Calculated properties

crystal  space group  method  result
LiF  -  HSE06  unit cell volume 64.53 Å³; number of atoms in the cell 8; volume per atom 8.066 Å³
BaS2  C2/c  PBEsol  unit cell volume 338.9 Å³; number of atoms in the cell 12
PdCuSn8  C222, No. 21  MACE-MPA-0 (machine-learned potential)  unit cell volume (20 atoms) 492.8 Å³; volume per atom 24.64 Å³
Ta3Cr3BeP2  P-62m, No. 189  r²SCAN  unit cell volume 116.4 Å³; number of formula units Z 1
Sc4SSe3Te2  R3m, No. 160  rev-vdW-DF2  unit cell volume (hexagonal axes) 760.4 Å³; number of formula units Z 3; volume per atom 25.35 Å³
L12 NbZn3  Pm-3m  PET-OMat-S (machine-learned potential)  unit cell volume 61.26 Å³; number of atoms in the cell 4; volume per atom 15.31 Å³
TaMo7W  Imm2  PBEsol  unit cell volume 280.0 Å³; number of atoms in the cell 18
Rb3NbSeSTe2  Cm, No. 8  HSE06  unit cell volume (16 atoms) 647.1 Å³; volume per atom 40.44 Å³
Li2MnCl4  C2/m, No. 12  r²SCAN+rVV10  unit cell volume 270.5 Å³; number of atoms in the cell 14
K3AlP2  C2/c, No. 15  PBEsol  unit cell volume (Z = 4) 870.0 Å³
FeCo2Pb  Fm-3m  r²SCAN  unit cell volume 224.2 Å³; number of atoms in the cell 16
Ga6N5As  P31m, No. 157  GFN1-xTB (tight binding)  unit cell volume (Z = 1) 172.1 Å³
Eu5Pt2  C2/c  r²SCAN  unit cell volume (Z = 4) 864.9 Å³
Rb2ZnO2  Ibam, No. 72  r²SCAN  unit cell volume 376.5 Å³; number of formula units Z 4; volume per atom 18.82 Å³
VGe2  I4/mmm, No. 139  optPBE-vdW  unit cell volume (Z = 2) 90.40 Å³
Nb2O5  P2_1/c, No. 14  r²SCAN  unit cell volume 174.4 Å³; number of atoms in the cell 14